Calculated properties

1. intermetallic NaScSn [Pnma, #62]: PBE formation energy -0.3 eV/atom
2. Lu2BiO4I [R-3m, #166]: PBE density 8.69 g/cm³, cohesive energy 5.41 eV/atom
3. Co3NiSi8 (cobalt nickel silicide) [Pm-3m, #221]: PBE volume 13 Å³/atom
4. GeSiN2O [Cm, #8], ε_biax = -3.6% in the (001) plane: SCAN computed smallest direct gap 5.089 eV